Simulation summary

formula & symmetry & method & result \\
\hline
monoclinic SrHPO$_{3}$·H$_{2}$O & P2$_{1}$/c, #14 & r2SCAN+rVV10 & unit cell volume (36 atoms) 403.9 Å³ \\
RuGe & Pm-3m & r2SCAN & unit cell volume (2 atoms) 27.27 Å³ \\
monoclinic In$_{4}$GaYN$_{6}$ & Cm, #8 & r2SCAN & unit cell volume 366.1 Å³; number of formula units Z 2 \\
tetragonal WAl & P4/nmm, #129 & LAK & unit cell volume (Z = 2) 62.81 Å³ \\
orthorhombic Ag$_{2}$HgSnSe$_{2}$Te$_{2}$ & Fmm2, #42 & PET-OMAD-S (machine-learned potential) & unit cell volume 962.7 Å³; number of atoms in the cell 32; volume per atom 30.08 Å³ \\
rhombohedral CrRuCo$_{4}$Al$_{2}$ & R-3m, #166 & PBEsol & unit cell volume (hexagonal axes, 24 atoms) 279.5 Å³ \\
BaCaSn2O6 & P4/mmm & MACE-MPA-0 (machine-learned potential) & unit cell volume 140.4 Å³; number of formula units Z 1 \\
monoclinic Ti$_{7}$C$_{2}$N$_{5}$ & C2/m, #12 & PBEsol & unit cell volume (28 atoms) 265.1 Å³ \\
PtPb2 & I4/mcm & r2SCAN & unit cell volume (12 atoms) 286.1 Å³ \\
hexagonal SrPdCd$_{4}$ & P-6m2, #187 & HSE06 & unit cell volume (Z = 1) 143.9 Å³ \\
hexagonal Na$_{2}$TlBC$_{2}$ & P-6m2, #187 & PBEsol & unit cell volume (6 atoms) 91.68 Å³ \\
orthorhombic YAl$_{2}$B$_{2}$N$_{5}$ & Imm2, #44 & PET-OMat-S (machine-learned potential) & unit cell volume 192.1 Å³; number of atoms in the cell 20 \\
orthorhombic PuNiC$_{2}$ & Amm2, #38 & PBEsol & unit cell volume 95.62 Å³; number of atoms in the cell 8 \\
rhombohedral Ca$_{2}$AuO$_{2}$Br & R-3m, #166 & r2SCAN & unit cell volume (hexagonal axes, 18 atoms) 357.0 Å³ \\
CsYMgTe2Se & Cmcm & r2SCAN & unit cell volume (Z = 4) 853.4 Å³ \\
YMnRuO6 & P-31c & r2SCAN & unit cell volume 211.7 Å³; number of atoms in the cell 18 \\